{"formula": "MnYSi", "sg": "#129", "xc": "revTPSS", "remark": "other calculations of this phase find no net moment", "net magnetic moment [μB/formula unit]": 1.95}